fluorite-type thorium dioxide, V_O migration, 2+ charge state by r2SCAN (remark: not checked against measurements) => migration barrier (one hop, over the shortest distance, 2.80 Å) 0.66 eV
wurtzite aluminum nitride, Mn diffusing interstitially, 2+ charge state, unpaired electrons: 5 by HSE06 (remark: r2SCAN's value in the smaller cell, where this and the later corrections are taken, differs from the larger cell's by 0.20 eV; this method missed its lab check) => migration barrier (within the (0 0 1) plane) 1.27 eV
wurtzite-derived magnesium germanium nitride, Mg diffusing interstitially, ion charge: 2, path: the easiest by r2SCAN on a learned potential's paths => migration barrier 0.69 eV
SiC, Ga migration by the vacancy mechanism, 4H, on Si's site, paired with a vacancy of Si, charge -2, unpaired electrons: 3 by HSE06 (remark: The lowest form has the vacancy as far from the guest as the definition allows, so they may repel, and be kept together only by the definition; At the lowest form or the saddle a carrier is only weakly bound, and spreads over much of the supercell; If the spin changes on the way, to 1 unpaired electrons, the barrier in r2SCAN could be as low as 3.64 eV; If the spin changes on the way, to 1 unpaired electrons, the barrier in HSE06 could be as low as 3.52 eV; this method missed its lab check) => migration barrier (within the (0 0 1) plane) 3.78 eV
K2NiF4-type Ba2ZrS4, V_Ba migration, ion charge: 2, path: the easiest by r2SCAN+rVV10 on a learned potential's paths => migration barrier 0.93 eV
Al2O3, He migration by the interstitial mechanism, θ-phase, charge 0 by r2SCAN (remark: this method missed its lab check) => migration barrier (along [0 1 0]) 0.86 eV
zinc-blende boron nitride, F diffusing interstitially, 1+ charge state by r2SCAN (remark: r2SCAN's barrier changed by +0.38 eV from the smaller supercell to the larger, so it may not be converged in the cell's size; this method missed its lab check) => migration barrier (in all three dimensions) 1.57 eV
bixbyite scandium oxide, B diffusing interstitially, 3+ charge state by r2SCAN => migration barrier (in all three dimensions) 2.23 eV
β-gallium oxide, S diffusing interstitially, 2+ charge state by HSE06 => migration barrier (along [0 1 0]) 0.85 eV
rhombohedral lithium tantalate, Ni diffusing interstitially, 2+ charge state, unpaired electrons: 2 by RPA+ on r2SCAN's orbitals (remark: this method missed its lab check) => migration barrier (within the (0 0 1) plane) 2.07 eV
bixbyite yttrium oxide, S diffusing interstitially, 2- charge state by HSE06 (remark: In r2SCAN a form with the displaced host atom further from the guest, or the host further rearranged, lies up to 1.1 eV below the lowest compact form; this method missed its lab check) => migration barrier (in all three dimensions) 1.63 eV
ZrPt (Cmcm), Pt migration by the vacancy mechanism, path: the easiest by r2SCAN on a learned potential's paths => migration barrier 1.80 eV
wurtzite gallium nitride, Hf diffusing interstitially, 4+ charge state by r2SCAN (remark: In r2SCAN a form with the displaced host atom further from the guest, or the host further rearranged, lies up to 0.2 eV below the lowest compact form) => migration barrier (within the (0 0 1) plane) 1.62 eV, upper bound on the migration barrier (in all three dimensions) 2.24 eV
zinc-blende aluminum arsenide, Au diffusing interstitially, 1+ charge state by HSE06 => migration barrier (in all three dimensions) 0.18 eV
MgHfO3 (magnesium hafnate) (R3c), Mg diffusing interstitially, ion charge: 2, path: the easiest by HSE06 on a learned potential's paths => migration barrier 1.99 eV
zinc-blende gallium arsenide, diffusion of the Sc_Ga-V_Ga complex, 3- charge state by HSE06 => migration barrier (in all three dimensions) 2.07 eV, top of the highest hop in which the guest moves 0.43 eV